Calculated properties

## KCuUS3 (space group Cmcm), (0 1 1) facet, terminated by Cu over 2 S
r2SCAN meta-GGA results
surface energy γ: 0.44 J m-2

## CsN3O4 (space group Pca21)
r2SCAN meta-GGA results
CBM effective mass: 34.00 m_e

## As2Se (space group P-3m1)
r2SCAN+rVV10 results
As 4s electron count per atom (filled states): 1.8
centre of gravity of the occupied As 4s states with respect to the Fermi energy: -11.25 eV
As 4p electron count per atom (filled states): 3.0
centre of gravity of the occupied As 4p states with respect to the Fermi energy: -4.58 eV
Se 4p electron count per atom (filled states): 4.3
centre of gravity of the occupied Se 4p states with respect to the Fermi energy: -3.92 eV

## FrTl2NbSe2S2 (space group Fmm2)
r2SCAN+D3(BJ)-ATM results
CBM effective mass: 0.65 m_e

## gamma-Ba4Ta2O9 (space group P6_3/m), uniaxially strained by -1.2% along [1-100]
TASK results
theoretical minimum direct band gap: 5.479 eV

## Ba6Re2ON6 (space group R-3)
r2SCAN meta-GGA results
C15: 0.1 GPa

## HfB2 (0001)/DyH2 (111) junction
r2SCAN+rVV10 results
work per unit area to separate the interface into two free surfaces: 3.61 J m-2
shortest distance across the interface: 2.44 Å
work function of HfB2 minus that of DyH2: 3.27 eV

## CrSi2 (10-10)/PbS (100) junction
r2SCAN+rVV10 results
shortest distance across the interface: 2.24 Å